Calculated properties

HSE06 gives BeCd2SSe2 (Cm, #8) a unit cell volume of 279.4 Å³, a number of formula units Z of 2 and a volume per atom of 23.28 Å³. PET-OMat-S (machine-learned potential) predicts that Ca2LaAl9 intermetallic (R-3m, #166) has a unit cell volume (hexagonal axes, Z = 3) of 744.3 Å³. r2SCAN predicts that ScCo4In intermetallic (P63mc, #186) has a conventional cell volume of 331.4 Å³ and a number of formula units Z of 4. r²SCAN+rVV10 gives Co2PdS3 (cobalt palladium sulfide) (P42/mmc, #131) a unit-cell volume (12 atoms) of 214.8 Å³.